DFT results

crystal	space group	case	method	remark	result
ordered Hf0.5Zr0.5O2	Pc	vacancy on the Zr sublattice adjacent to an interstitial H atom, atomically ordered alloy	HSE06	the host may rearrange around v_Zr–H_i(0); v_Zr(0) can rearrange into a lower defect; the host may rearrange around v_Zr(0); v_Zr can rearrange into a lower defect	binding energy (positive if they attract) (between neutral defects) 5.26 eV
rutile titanium(IV) oxide	-	Nb replacing Ti adjacent to a vacancy on the Ti sublattice	r2SCAN	sensitive to the host's soft mode; the host may rearrange around Nb_Ti–v_Ti(+1); the host may rearrange around v_Ti(0)	binding energy (positive if they attract) (Nb_Ti(+1) + v_Ti(0) → Nb_Ti–v_Ti(+1)) 0.20 eV
C	Fd-3m	Be on C's site next to interstitial C	r2SCAN	Be_C–C_i(0) has rearranged away from the named sites	binding energy (positive if they attract) (Be_C(-1) + C_i(+1) → Be_C–C_i(0)) 5.90 eV
m-zirconium(IV) oxide	-	Ga replacing Zr adjacent to Ta replacing Zr	PBE0	the host may rearrange around Ga_Zr–Ta_Zr(+2); the host may rearrange around Ga_Zr(+1)	binding energy (positive if they attract) (Ga_Zr(+1) + Ta_Zr(+1) → Ga_Zr–Ta_Zr(+2)) 0.02 eV
wurtzite AlN	P63mc	vacancy of Al next to a vacancy of N	PBE0	v_Al can rearrange into a lower defect	binding energy (positive if they attract) (v_Al(+1) + v_N(+2) → v_Al–v_N(+3)) 2.29 eV; binding energy (positive if they attract) (v_Al(+1) + v_N(+1) → v_Al–v_N(+2)) 2.82 eV; binding energy (positive if they attract) (v_Al(0) + v_N(+1) → v_Al–v_N(+1)) 2.67 eV; binding energy (positive if they attract) (v_Al(-1) + v_N(+1) → v_Al–v_N(0)) 2.99 eV; binding energy (positive if they attract) (v_Al(-2) + v_N(+1) → v_Al–v_N(-1)) 3.00 eV; binding energy (positive if they attract) (v_Al(-3) + v_N(+1) → v_Al–v_N(-2)) 3.26 eV
alpha-quartz silicon(IV) oxide	-	C replacing O adjacent to Mg replacing Si	r2SCAN	C_O–Mg_Si(+2) has rearranged away from the named sites; C_O–Mg_Si(+2) may not be converged; the host may rearrange around Mg_Si(0)	binding energy (positive if they attract) (C_O(+2) + Mg_Si(0) → C_O–Mg_Si(+2)) 8.19 eV
indium gallium zinc oxide	P2/m	W replacing In adjacent to a vacancy on the Ga sublattice, atomically ordered alloy	PBE0	W_In–v_Ga can rearrange into a lower defect; W_In(+3) may not be converged; v_Ga(-1) can rearrange into a lower defect; v_Ga can rearrange into a lower defect	binding energy (positive if they attract) (W_In(+3) + v_Ga(-1) → W_In–v_Ga(+2)) 1.62 eV
diamond cubic elemental silicon	-	Ge on a lattice site adjacent to an interstitial O atom	HSE06	-	binding energy (positive if they attract) (Fermi level at the valence band's top) 0.00 eV; binding energy (positive if they attract) (Fermi level at mid-gap) 0.00 eV; binding energy (positive if they attract) (Fermi level at the conduction band's bottom) 0.00 eV; binding energy (positive if they attract) (between neutral defects) 0.00 eV